First-principles data

When monoclinic MgPd2Zn3 in C2/c is calculated with DFT (r2SCAN), the number of electrons in occupied 4d states per Pd atom is 9.6, the Pd 4d-band center vs. E_F (occupied states) is -3.23 eV, the number of electrons in occupied 3d states per Zn atom is 10 and the Zn 3d-band center vs. E_F (occupied states) is -7.60 eV. When monoclinic Na2BiIO6 in P2_1/c is calculated with DFT (r2SCAN), the number of electrons in occupied 6s states per Bi atom is 1.8, the Bi 6s-band center vs. VBM (occupied states) is -7.92 eV, the number of electrons in occupied 6p states per Bi atom is 1.2, the Bi 6p-band center vs. VBM (occupied states) is -4.48 eV, the number of electrons in occupied 5p states per I atom is 1.4 and the I 5p-band center vs. VBM (occupied states) is -6.37 eV. When orthorhombic MgPd3O6 in Cmmm is calculated with DFT (r2SCAN), the number of electrons in occupied 4d states per Pd atom is 8.1, the Pd 4d-band center vs. VBM (occupied states) is -3.79 eV, the number of electrons in occupied 2p states per O atom is 4.9 and the O 2p-band center vs. VBM (occupied states) is -4.12 eV. We ran DFT (r2SCAN) on orthorhombic Tb2Ni2Sn in Immm and found that its number of electrons in occupied 5p states per Sn atom is 3.2 and its Sn 5p-band center vs. E_F (occupied states) is -2.90 eV. We ran DFT (r2SCAN) on cubic BiPdS in P2_13 and found that its number of electrons in occupied 3p states per S atom is 4.6 and its S 3p-band center vs. E_F (occupied states) is -3.65 eV. When K2P3 in Fmmm is calculated with r²SCAN+rVV10, the number of electrons in occupied 3p states per K atom is 6.0, the K 3p-band center vs. VBM (occupied states) is -14.76 eV, the number of electrons in occupied 3p states per P atom is 3.8 and the P 3p-band center vs. VBM (occupied states) is -3.53 eV. We ran DFT (r2SCAN) on tetragonal NiAgAu in P4/nmm and found that its number of electrons in occupied 3d states per Ni atom is 8.9, its Ni 3d-band center vs. E_F (occupied states) is -1.77 eV, its number of electrons in occupied 4d states per Ag atom is 9.9, its Ag 4d-band center vs. E_F (occupied states) is -4.66 eV, its number of electrons in occupied 5d states per Au atom is 9.7 and its Au 5d-band center vs. E_F (occupied states) is -4.57 eV. We ran DFT (r2SCAN) on monoclinic iridium dinitride in P2_1/c and found that its number of electrons in occupied 5d states per Ir atom is 7.0, its Ir 5d-band center vs. VBM (occupied states) is -3.63 eV, its number of electrons in occupied 2p states per N atom is 3.6 and its N 2p-band center vs. VBM (occupied states) is -5.80 eV. We ran r²SCAN+rVV10 on monoclinic C7H10N2O6 in C2/c and found that its number of electrons in occupied 2p states per C atom is 2.3, its C 2p-band center vs. VBM (occupied states) is -5.11 eV, its number of electrons in occupied 1s states per H atom is 0.6, its H 1s-band center vs. VBM (occupied states) is -5.59 eV, its number of electrons in occupied 2p states per O atom is 4.7 and its O 2p-band center vs. VBM (occupied states) is -3.09 eV. When rhombohedral LaAu3F12 in R-3c is calculated with DFT (r2SCAN), the number of electrons in occupied 2p states per F atom is 5.5 and the F 2p-band center vs. VBM (occupied states) is -2.74 eV. We ran r²SCAN+rVV10 on monoclinic C4H4N4O2 in P2_1/c and found that its number of electrons in occupied 2p states per N atom is 3.3 and its N 2p-band center vs. VBM (occupied states) is -4.69 eV. When tetragonal Zr5VRu4 in P4/mmm is calculated with DFT (r2SCAN), the number of electrons in occupied 4d states per Zr atom is 2.9, the Zr 4d-band center vs. E_F (occupied states) is -2.73 eV, the number of electrons in occupied 3d states per V atom is 3.8, the V 3d-band center vs. E_F (occupied states) is -1.79 eV, the number of electrons in occupied 4d states per Ru atom is 7.4 and the Ru 4d-band center vs. E_F (occupied states) is -2.81 eV.